Calculations on RhYLa (space group P2_1/c) with DFT-r2SCAN yield an imaginary part of the dielectric constant due to interband transitions at 0.5 eV of 59, an imaginary part of the dielectric constant due to interband transitions at 0.75 eV of 41, an imaginary part of the dielectric constant due to interband transitions at 1 eV of 34, an imaginary part of the dielectric constant due to interband transitions at 1.25 eV of 27, an imaginary part of the dielectric constant due to interband transitions at 1.5 eV of 21 and an imaginary part of the dielectric constant due to interband transitions at 2 eV of 15. With DFT-r2SCAN, we obtain for TlAgPd2 (space group P4/mmm) an imaginary part of the dielectric constant due to interband transitions at 0.5 eV of 70, an imaginary part of the dielectric constant due to interband transitions at 0.75 eV of 111, an imaginary part of the dielectric constant due to interband transitions at 1 eV of 57, an imaginary part of the dielectric constant due to interband transitions at 1.25 eV of 32, an imaginary part of the dielectric constant due to interband transitions at 1.5 eV of 21 and an imaginary part of the dielectric constant due to interband transitions at 2 eV of 20.